r²SCAN run on CoNi12Al3 [P4/mmm] finished: convex hull distance ΔE_hull = 6 meV per atom, cohesive energy (E_coh) = 4.77 eV atom⁻¹, DOS(EF) = 0.58 per eV per atom, Sommerfeld parameter γ from the bare DOS at EF = 21.9 mJ/(mol K²), crystallographic density Dx = 8.05 g/cm^3
r²SCAN+rVV10 run on C3H10Mn2N2Se2 [Cmc21] finished: phonon entropy Sph(50 K) = 38 J/(mol K), phonon entropy Sph(100 K) = 101 J/(mol K), phonon entropy Sph(200 K) = 200 J/(mol K), phonon entropy Sph(298 K) = 274 J/(mol K), phonon entropy Sph(600 K) = 448 J/(mol K), phonon entropy Sph(1000 K) = 618 J/(mol K)
r²SCAN run on Cu4PtO5 [P2/m] finished: phonon entropy Sph(50 K) = 14 J/(mol K), phonon entropy Sph(100 K) = 54 J/(mol K), phonon entropy Sph(200 K) = 136 J/(mol K), phonon entropy Sph(298 K) = 207 J/(mol K), phonon entropy Sph(600 K) = 359 J/(mol K), phonon entropy Sph(1000 K) = 481 J/(mol K)
r²SCAN run on ZrNi4Si2 [P42/mnm] finished: convex hull distance ΔE_hull = 45 meV per atom, cohesive energy (E_coh) = 5.47 eV atom⁻¹, DOS(EF) = 0.70 per eV per atom, Sommerfeld parameter γ from the bare DOS at EF = 11.55 mJ/(mol K²), crystallographic density Dx = 7.27 g/cm^3
r²SCAN run on SrLaPt2Ga2 [P-3m1] finished: convex hull distance ΔE_hull = 19 meV per atom, cohesive energy (E_coh) = 4.80 eV atom⁻¹, DOS(EF) = 0.58 per eV per atom, Sommerfeld parameter γ from the bare DOS at EF = 8.28 mJ/(mol K²), crystallographic density Dx = 8.90 g/cm^3, formation energy per atom including spin-orbit coupling = -0.989 eV atom⁻¹
r²SCAN run on Sr2ScAg3Sn4 [P-4m2] finished: convex hull distance ΔE_hull = 36 meV per atom, cohesive energy (E_coh) = 3.40 eV atom⁻¹, DOS(EF) = 0.34 per eV per atom, Sommerfeld parameter γ from the bare DOS at EF = 8.1 mJ/(mol K²), crystallographic density Dx = 6.46 g/cm^3, formation energy per atom including spin-orbit coupling = -0.474 eV atom⁻¹
r²SCAN run on MnPt4Al3 [R-3m] finished: convex hull distance ΔE_hull = 81 meV per atom, cohesive energy (E_coh) = 5.53 eV atom⁻¹, DOS(EF) = 0.28 per eV per atom, Sommerfeld parameter γ from the bare DOS at EF = 5.36 mJ/(mol K²), crystallographic density Dx = 13 g/cm^3, formation energy per atom including spin-orbit coupling = -0.909 eV atom⁻¹
r²SCAN run on Ca2PdPt4Sn3 [P-4m2] finished: convex hull distance ΔE_hull = 74 meV per atom, cohesive energy (E_coh) = 4.84 eV atom⁻¹, DOS(EF) = 0.35 per eV per atom, Sommerfeld parameter γ from the bare DOS at EF = 8.3 mJ/(mol K²), crystallographic density Dx = 10.54 g/cm^3, formation energy per atom including spin-orbit coupling = -0.732 eV atom⁻¹
r²SCAN run on hexagonal Tb(OH)3 finished: CV at 50 K = 14.0 J/(mol K), CV at 100 K = 40.6 J/(mol K), CV at 200 K = 84.7 J/(mol K), CV at 298 K = 109.2 J/(mol K), CV at 600 K = 137.2 J/(mol K), CV at 1000 K = 147.7 J/(mol K)
r²SCAN run on TaCoRuIn [F-43m] finished: convex hull distance ΔE_hull = 58 meV per atom, cohesive energy (E_coh) = 5.57 eV atom⁻¹, DOS(EF) = 0.37 per eV per atom, Sommerfeld parameter γ from the bare DOS at EF = 3.52 mJ/(mol K²), crystallographic density Dx = 12.36 g/cm^3, formation energy per atom including spin-orbit coupling = -0.233 eV atom⁻¹
r²SCAN+rVV10 run on La8GeSb5 [I-4] finished: convex hull distance ΔE_hull = 9 meV per atom, cohesive energy (E_coh) = 4.98 eV atom⁻¹, DOS(EF) = 1.09 per eV per atom, Sommerfeld parameter γ from the bare DOS at EF = 36.1 mJ/(mol K²), crystallographic density Dx = 6.67 g/cm^3, formation energy per atom including spin-orbit coupling = -1.277 eV atom⁻¹
r²SCAN run on FeSb2 [Pnnm] finished: wavenumber of the lowest-lying optical phonon at the Brillouin zone centre (negative if imaginary) = 93.49 cm⁻¹, mean coefficient of linear thermal expansion at T = 300 K = 9.205 ×10⁻⁶ K⁻¹, mean Gruneisen parameter ⟨γ⟩ (300 K) = 1.564, molar heat capacity at constant pressure and 300 K = 71.79 J/(mol K), third-law entropy at 298.15 K = 97.23 J/(mol K)